DFT results

Within HSEsol, K2PdCl4 (P4/mmm, no. 123) is found to have a volume of the unit cell (7 atoms) of 201.0 Å³. Within DFT (r2SCAN), PtCuGa4 (P4/mmm, no. 123) is found to have a volume of the unit cell of 99.96 Å³, a number of formula units Z of 1 and a volume per atom of 16.66 Å³. IrPTe (P213) was studied in PET-MAD-S 1.6 (machine-learned potential), where its volume of the unit cell (12 atoms) equals 223.4 Å³. Within r2SCAN+U, BaHo2NiO5 (Immm, no. 71) is found to have a volume of the unit cell (18 atoms) of 243.0 Å³. Al2Se3 (Cmc2_1, no. 36) was studied in rVV10, where its volume of the unit cell (20 atoms) equals 474.9 Å³ and its volume per atom equals 23.75 Å³. CaPd7 (Fm-3m) was studied in DFT (r2SCAN), where its volume of the unit cell (Z = 4) equals 505.0 Å³ and its volume per atom equals 15.78 Å³. Within rev-vdW-DF2, RbCsAg2Au2P2 (C2, no. 5) is found to have a volume of the unit cell of 521.7 Å³, a number of formula units Z of 2 and a volume per atom of 32.60 Å³. Within r2SCAN+rVV10, Ni3GeTe2 (P6_3/mmc, no. 194) is found to have a volume of the unit cell (Z = 2) of 217.4 Å³. Within DFT (r2SCAN), Mo4GaSiC2 (P-6m2) is found to have a volume of the unit cell (Z = 1) of 104.7 Å³ and a volume per atom of 13.09 Å³. Within DFT-PBEsol, YSc2InN4 (I4/mmm) is found to have a volume of the unit cell (Z = 2) of 198.4 Å³. Within PBE+D3(BJ), Se2S (C2, no. 5) is found to have a volume of the unit cell (6 atoms) of 143.3 Å³. Within SevenNet-l3i5 (machine-learned potential), Ti2CuAg3 (P-6m2, no. 187) is found to have a volume of the unit cell of 98.11 Å³ and a number of atoms in the cell of 6. TlNiAlF6 (P312, no. 149) was studied in DFT-PBEsol, where its volume of the unit cell equals 137.2 Å³, its number of atoms in the cell equals 9 and its volume per atom equals 15.24 Å³. Within DFT-PBEsol, Cs2CuPbF6 (Fm-3m, no. 225) is found to have a volume of the unit cell (40 atoms) of 707.9 Å³. Within r2SCAN+rVV10, KCaInCl6 (P-31c, no. 163) is found to have a volume of the unit cell of 528.7 Å³ and a number of formula units Z of 2. Within PET-OMAD-S+D3(BJ) (machine-learned potential), cubic Na3SbSe4 (I-43m, no. 217) is found to have a volume of the unit cell of 372.3 Å³ and a number of atoms in the cell of 16. Within r2SCAN+rVV10, CaCoOS (Cmc2_1, no. 36) is found to have a volume of the unit cell of 262.5 Å³ and a number of atoms in the cell of 16. Within hybrid DFT (HSE06), KInSTe (Cc, no. 9) is found to have a volume of the unit cell (16 atoms) of 559.4 Å³ and a volume per atom of 34.96 Å³. IrSiTe (P2_1/c, no. 14) was studied in DFT-PBEsol, where its volume of the unit cell equals 229.0 Å³ and its number of formula units Z equals 4. Within vdW-DF2, HfTiSi2O8 (I-4m2, no. 119) is found to have a volume of the unit cell (24 atoms) of 262.4 Å³. Ga2Al3As5 (Imm2) was studied in GFN1-xTB (tight binding), where its volume of the unit cell equals 451.8 Å³, its number of formula units Z equals 2 and its volume per atom equals 22.59 Å³. ordered Ta0.5Nb0.5Bi (Pmm2, no. 25) was studied in PET-MAD-S 1.6 (machine-learned potential), where its volume of the unit cell (8 atoms) equals 183.2 Å³. Within r2SCAN+rVV10, PdBiPo (P213) is found to have a volume of the unit cell of 314.0 Å³ and a number of formula units Z of 4. Within DFT (r2SCAN), Na2CuH4 (I4/mmm, no. 139) is found to have a volume of the unit cell (Z = 2) of 142.2 Å³ and a volume per atom of 10.16 Å³. Within DFT (r2SCAN), Ag2GeS3 (Cc, no. 9) is found to have a volume of the unit cell (Z = 4) of 522.7 Å³. Mg2La3In (Cmmm, no. 65) was studied in DFT (r2SCAN), where its volume of the unit cell equals 376.4 Å³, its number of formula units Z equals 2 and its volume per atom equals 31.37 Å³. Within RPBE, RbZnBr3 (P6_3/mmc, no. 194) is found to have a volume of the unit cell of 334.0 Å³, a number of atoms in the cell of 10 and a volume per atom of 33.40 Å³. Within DFT (r2SCAN), Mo4Si (P2_13, no. 198) is found to have a volume of the unit cell of 302.6 Å³ and a number of atoms in the cell of 20. NiHg (Pm-3m, no. 221) was studied in DFT (r2SCAN), where its volume of the unit cell equals 30.10 Å³ and its number of atoms in the cell equals 2. NiAs-type ScTe (P6_3/mmc, no. 194) was studied in MACE-MPA-0 (machine-learned potential), where its volume of the unit cell equals 102.4 Å³ and its number of formula units Z equals 2. Within DFT (r2SCAN), CsVWO6 (Ima2, no. 46) is found to have a volume of the unit cell of 531.0 Å³ and a number of formula units Z of 4. MgAg2Au9 (P4/mmm, no. 123) was studied in DFT (r2SCAN), where its volume of the unit cell (Z = 1) equals 208.4 Å³.